We ran r2SCAN on Ba2Ag4Sn5 (space group Immm) and found that its cell volume V is 595.5 Å³ and its number of formula units Z is 2.
We ran MACE-MPA-0 (machine-learned potential) on cubic Ba2MoWO6 (space group Fm-3m, cubic) and found that its cell volume V is 579.6 Å³ and its number of formula units Z is 4.